Computed values

At the r2SCAN+U level, BaCa2VF8 [P2/m] shows a mean atoms-in-molecules (AIM) charge on Ba of 1.70 e, a mean atoms-in-molecules (AIM) charge on Ca of 1.70 e, a mean atoms-in-molecules (AIM) charge on V of 1.64 e and a mean atoms-in-molecules (AIM) charge on F of -0.84 e.
According to r2SCAN+U, FeZn$_{3}$B$_{6}$O$_{13}$ [Cm] (remark: the magnetic order is undecided) has a net magnetic moment μ of 0.17 μB/atom.